[r2SCAN+U] cubic Cr2TiO4 [Fd-3m]: ρ = 4.64 g/cc, E_compound − E_competing phases = 139 meV atom⁻¹
[DFT-r2SCAN] orthorhombic Ca2SiC2 [Ibam]: ρ = 2.97 g/cc, E_compound − E_competing phases = 287 meV atom⁻¹, crystal binding energy relative to isolated atoms = 4.91 eV/atom